Within DFT-r2SCAN, ordered Cs0.25Na0.75Li3GeO4 in I4/m is found to have an average second-order on-site IFC of Cs atoms of 77 N/m, an average second-order on-site IFC of Na atoms of 35 N/m, an average second-order on-site IFC of Li atoms of 78 N/m, an average second-order on-site IFC of Ge atoms of 613 N/m and an average second-order on-site IFC of O atoms of 218 N/m. anti-PbCl2-type cesium sulfide was studied in r2SCAN+rVV10, where its average second-order on-site IFC of Cs atoms equals 31 N/m and its average second-order on-site IFC of S atoms equals 41 N/m. rock-salt yttrium monoselenide was studied in DFT-r2SCAN, where its average second-order on-site IFC of Y atoms equals 84 N/m and its average second-order on-site IFC of Se atoms equals 124 N/m. Mg3TeO6 (magnesium orthotellurate) in R-3 was studied in DFT-r2SCAN, where its average second-order on-site IFC of Mg atoms equals 157 N/m, its average second-order on-site IFC of Te atoms equals 835 N/m and its average second-order on-site IFC of O atoms equals 244 N/m.